Calculated properties

| formula | method | remark | result |
|---|---|---|---|
| stoichiometric Pt$_2$Al | DFT-r2SCAN | - | volume change on forming from the elements -5.70 %; heat of formation -262.2 kJ/mol; energy above competing phases -6.0 kJ/mol; Young's modulus 248 GPa; bulk modulus 226 GPa; shear modulus 94 GPa |
| Cu$_2$Al$_3$ alloyed with Sn at 5 of 12 Al positions | DFT-r2SCAN | it fails the test of stability | volume change on forming from the elements 1.91 %; heat of formation -0.0122 eV/atom; energy above competing phases 0.17 eV/atom |
| Co$_3$Sn$_2$ alloyed with Pt at 5 of 12 Co positions | DFT-r2SCAN | it fails the test of stability | volume change on forming from the elements -9.77 %; heat of formation -0.233 eV/atom; energy above competing phases 0.13 eV/atom |
| Cu6Sn5 with Pd on 1 of 12 Cu sites | DFT-r2SCAN | - | volume change on forming from the elements -6.04 %; heat of formation -0.0900 eV/atom; energy above competing phases 0.0050 eV/atom |
| PtSn:Co,Al (5 Co_Pt per 10 Pt sites, 4 Al_Sn per 10 Sn sites) | DFT-r2SCAN | it fails the test of stability | volume change on forming from the elements -4.64 %; heat of formation -0.3591 eV/atom; energy above competing phases 0.2082 eV/atom |
| stoichiometric PtSn | DFT-r2SCAN | - | volume change on forming from the elements -5.33 %; heat of formation -129.2 kJ/mol; energy above competing phases -24 kJ/mol; Young's modulus 133 GPa; bulk modulus 145 GPa; shear modulus 49 GPa |
| AuSn$_2$:Zn,Al (3 Zn_Au per 8 Au sites, 6 Al_Sn per 16 Sn sites) | DFT-r2SCAN | it fails the test of stability | volume change on forming from the elements 3.78 %; heat of formation -0.0704 eV/atom; energy above competing phases 0.17 eV/atom |
| Fe$_3$Ga alloyed with Cu at 6 of 15 Fe positions | DFT-r2SCAN | it fails the test of stability | volume change on forming from the elements -9.55 %; heat of formation -0.0410 eV/atom; energy above competing phases 0.0730 eV/atom |
| Au$_5$Sn:Fe,Zn (2 Fe_Au per 20 Au sites, 2 Zn_Sn per 4 Sn sites) | DFT-r2SCAN | - | volume change on forming from the elements -1.43 %; heat of formation -0.0178 eV/atom; energy above competing phases 0.064 eV/atom |
| Cu$_3$Sn alloyed with Zn at 3 of 30 Cu positions | DFT-r2SCAN | - | volume change on forming from the elements -8.70 %; heat of formation 0.00909 eV/atom; energy above competing phases 0.051 eV/atom |
| FeSn:Ni,Zn (4 Ni_Fe per 12 Fe sites, 4 Zn_Sn per 12 Sn sites) | DFT-r2SCAN | it fails the test of stability | volume change on forming from the elements -2.53 %; heat of formation -0.0088 eV/atom; energy above competing phases 0.1021 eV/atom |
| Ni$_2$In alloyed with Sn at 4 of 8 In positions | DFT-r2SCAN | - | volume change on forming from the elements -15.0 %; heat of formation -0.0849 eV/atom; energy above competing phases 0.099 eV/atom |
| AuAl with Pd on 1 of 12 Au sites | DFT-r2SCAN | - | volume change on forming from the elements 2.79 %; heat of formation -0.4431 eV/atom; energy above competing phases 0.0057 eV/atom |
| CuGa$_2$ alloyed with Pt at 1 of 7 Cu positions | DFT-r2SCAN | - | volume change on forming from the elements -8.28 %; heat of formation -0.145 eV/atom; energy above competing phases 0.011 eV/atom |
| Au$_5$Zn$_8$:Pt,Pb (5 Pt_Au per 10 Au sites, 2 Pb_Zn per 16 Zn sites) | DFT-r2SCAN | it fails the test of stability | volume change on forming from the elements -2.31 %; heat of formation -0.279 eV/atom; energy above competing phases 0.091 eV/atom |
| CuAl2 with Pd on 1 of 8 Cu sites and Bi on 5 of 16 Al sites | DFT-r2SCAN | it fails the test of stability | volume change on forming from the elements -2.63 %; heat of formation 0.00432 eV/atom; energy above competing phases 0.23 eV/atom |
| Au8Al3 with Ni on 6 of 32 Au sites | DFT-r2SCAN | it fails the test of stability | volume change on forming from the elements -2.53 %; heat of formation -0.2778 eV/atom; energy above competing phases 0.0515 eV/atom |
| Ag$_3$Sn alloyed with Bi at 3 of 6 Sn positions | DFT-r2SCAN | - | volume change on forming from the elements -6.31 %; heat of formation 0.0336 eV/atom; energy above competing phases 0.040 eV/atom |
| Pd7Ga3 | DFT-r2SCAN | - | volume change on forming from the elements -9.57 %; heat of formation -580 kJ/mol; energy above competing phases 1.4 kJ/mol; Young's modulus 148 GPa; bulk modulus 166 GPa; shear modulus 55 GPa |
| Au8Al3 with Ag on 16 of 32 Au sites and In on 4 of 12 Al sites | DFT-r2SCAN | it fails the test of stability | volume change on forming from the elements -2.58 %; heat of formation -0.200 eV/atom; energy above competing phases 0.0094 eV/atom |
| Ni3Sn2 with Cu on 6 of 12 Ni sites and Zn on 4 of 8 Sn sites | DFT-r2SCAN | it fails the test of stability | volume change on forming from the elements -4.60 %; heat of formation -0.115 eV/atom; energy above competing phases 0.067 eV/atom |
| Cu9Al4 with Pd on 8 of 36 Cu sites | DFT-r2SCAN | - | volume change on forming from the elements -3.70 %; heat of formation -0.367 eV/atom; energy above competing phases 0.045 eV/atom |
| Cu$_{10}$Sn$_3$:Au,Zn (2 Au_Cu per 20 Cu sites, 3 Zn_Sn per 6 Sn sites) | DFT-r2SCAN | it fails the test of stability | volume change on forming from the elements -4.08 %; heat of formation -0.0258 eV/atom; energy above competing phases 0.034 eV/atom |
| Au$_4$Al:Ni,In (2 Ni_Au per 16 Au sites, 1 In_Al per 4 Al sites) | DFT-r2SCAN | - | volume change on forming from the elements -2.79 %; heat of formation -0.1746 eV/atom; energy above competing phases 0.0423 eV/atom |